Simulation summary

formula & space group & theory & result \\
\hline
L12 LuAl$_{3}$ & Pm$\bar{3}$m & optB88-vdW & D(E) averaged from about 0.2 eV below to about 0.2 eV above E$_{F}$ 0.337 states/eV per atom; mean Fermi speed 7.112 10⁵ m/s \\
manganese metastannate & R3c & r2SCAN+U & largest local moment 4.18 Bohr magnetons; magnetisation μ$_{0M}$ 0.00 T; energetic preference for ferromagnetism over the lowest-lying alternative ordering -17 meV per magnetic atom \\